First-principles data

rhombohedral barium metatitanate, Al_Ti center | r2SCAN with HSE06 band edges | emission FWHM at 300 K for electron capture in charge state 0: 0.64 eV
wurtzite indium monophosphide, In_P center | r2SCAN+rVV10 with HSE06 band edges | emission bandwidth at 300 K for hole capture by a center of charge -1: 0.22 eV
MgZn2Te3 (Cc), Zn on Te's site, site 4a at 0.37 0.24 0.63 | r2SCAN+rVV10 with HSE06 band edges | emission bandwidth at 300 K for hole capture by a center of charge -1: 0.31 eV
monoclinic Sm₂CoScO₆ (P2₁/c, no. 14), Co_Sc center | r2SCAN with HSE06 band edges | emission bandwidth at 300 K for hole capture by a center of charge -2: 0.35 eV
monoclinic HgCd₂S₃ (Cc, no. 9), Ni_Cd center, Wyck. 4a, frac. coords. 0.5 0.08 0.5 | r2SCAN+rVV10 with HSE06 band edges | emission FWHM at 300 K for electron capture in charge state +1: 0.29 eV
triclinic barium zinc diphosphate (BaZnP₂O₇) (P1̄, no. 2), Znᵢ center | r2SCAN with HSE06 band edges (remark: further charges may be stable) | emission bandwidth at 300 K for hole capture by a center of charge 0: 0.74 eV
tetragonal ordered Ge₀.₅Si₀.₅S₂ (I4̄, no. 82), Al_Si center | r2SCAN with HSE06 band edges (remark: further charges may be stable) | emission FWHM at 300 K for electron capture in charge state 0: 0.37 eV
rhombohedral CdPdF₆ (R3̄, no. 148), O_F center | r2SCAN with HSE06 band edges | emission bandwidth at 300 K for hole capture by a center of charge -1: 0.52 eV
trigonal Ba₃P₆O₆N₈ (P3̄, no. 147), Oᵢ center | r2SCAN with HSE06 band edges | emission FWHM at 300 K for electron capture in charge state -1: 0.77 eV
tetragonal dysprosium orthoniobate, Dy_Nb center | r2SCAN with HSE06 band edges | emission FWHM at 300 K for electron capture in charge state +2: 0.99 eV
monoclinic Sr₄Bi₂O₉ (P2₁/c, no. 14), N_O center, 4e site (0.23, 0.54, 0.47) | r2SCAN with HSE06 band edges | emission bandwidth at 300 K for hole capture by a center of charge -1: 0.55 eV
zinc-blende Ge₀.₅Si₀.₅, Na_Si center | r2SCAN with HSE06 band edges | emission bandwidth at 300 K for hole capture by a center of charge -1: 0.26 eV
cristobalite-like germanium(IV) selenide (I4̄2d, no. 122), Sb_Ge center | r2SCAN+rVV10 with HSE06 band edges | emission FWHM at 300 K for electron capture in charge state 0: 0.36 eV
cubic ordered Mg₀.₇₅Zn₀.₂₅O (P4̄3m, no. 215), Li_Mg center | r2SCAN with HSE06 band edges (remark: further charges may be stable) | emission FWHM at 300 K for electron capture in charge state 0: 0.63 eV
calcium ferrite-type magnesium aluminium oxide, Mg_Al center, 4c lattice site at (0.06, 0.25, 0.38) in reduced coordinates | r2SCAN with HSE06 band edges (remark: further charges may be stable) | emission FWHM at 300 K for electron capture in charge state 0: 0.95 eV
monoclinic SrSc₂F₈ (C2/m, no. 12), V_F center, 4i position, fractional coordinates 0.39, 0, 0.22 | r2SCAN with HSE06 band edges | emission bandwidth at 300 K for hole capture by a center of charge 0: 0.79 eV
orthorhombic GeAsSe (Pnna, no. 52), F_Se center | HSE06 | emission bandwidth at 300 K for hole capture by a center of charge 0: 0.45 eV
monoclinic lanthanum pyrosilicate (La₂Si₂O₇) (C2/m, no. 12), Cl_O center, Wyckoff position 8j (0.23, 0.14, 0.23) | r2SCAN with HSE06 band edges | emission bandwidth at 300 K for hole capture by a center of charge -1: 0.77 eV
tetragonal Ba₂ScO₃F (I4mm, no. 107), V_Ba center, Wyck. 2a, frac. coords. 0 0 0 | r2SCAN with HSE06 band edges | emission FWHM at 300 K for electron capture in charge state -1: 0.57 eV
Pb5ZrTi4O15 (Cmm2), Pb on Zr's site | r2SCAN with HSE06 band edges | emission bandwidth at 300 K for hole capture by a center of charge -2: 0.60 eV
rhombohedral CdSnF₆ (R3̄, no. 148), Fᵢ center | r2SCAN with HSE06 band edges | emission FWHM at 300 K for electron capture in charge state 0: 0.99 eV
tetragonal strontium titanium trioxide (SrTiO₃) (P4mm, no. 99), Tiᵢ center | r2SCAN with HSE06 band edges (remark: further charges may be stable; By its imaginary polar vibration the perfect crystal would distort at 0 K, and these numbers are for the undistorted form) | emission bandwidth at 300 K for hole capture by a center of charge +3: 0.51 eV
tetragonal Ba₂OTe (P4/nmm, no. 129), V_O center | r2SCAN+rVV10 with HSE06 band edges (remark: further charges may be stable) | emission bandwidth at 300 K for hole capture by a center of charge +1: 0.35 eV
hexagonal digallium trisulfide (P6₁, no. 169), Zn_Ga center, Wyck. 6a, frac. coords. 0.01 0.33 0 | r2SCAN with HSE06 band edges (remark: further charges may be stable) | emission FWHM at 300 K for electron capture in charge state 0: 0.37 eV